DFT results

trigonal ZrSrTeO6 [#163] (at 300 K) was studied in r²SCAN, where its 50% thermal conductivity accumulation frequency at 100 nm grain size equals 69 cm-1 and its 90% thermal conductivity accumulation frequency at 100 nm grain size equals 222 cm-1.
Within r2SCAN+rVV10, rhombohedral bismuth indium selenide (BiInSe2) [#160] (at 300 K) is found to have a 50% thermal conductivity accumulation frequency at 100 nm grain size of 33 cm-1 and a 90% thermal conductivity accumulation frequency at 100 nm grain size of 97 cm-1.
rhombohedral silver gallium telluride (AgGaTe2) [#160] (at 300 K) was studied in r2SCAN+rVV10, where its 50% thermal conductivity accumulation frequency at 100 nm grain size equals 44 cm-1 and its 90% thermal conductivity accumulation frequency at 100 nm grain size equals 87 cm-1.
Within r2SCAN+rVV10, monoclinic AlGa2AsTe3 [#8] (at 300 K) is found to have a 50% thermal conductivity accumulation frequency at 100 nm grain size of 55 cm-1 and a 90% thermal conductivity accumulation frequency at 100 nm grain size of 100 cm-1.